Calculated properties

Compound; Symmetry; Functional; Mean distance from the Ti site to its 10 nearest neighbours [Å]
monoclinic VTiGe4; No. 12; r²SCAN; 2.757